Calculated properties

r2SCAN meta-GGA gives Fe₃PtAl₄ intermetallic (No. 123) a formation enthalpy of -0.43 eV atom⁻¹.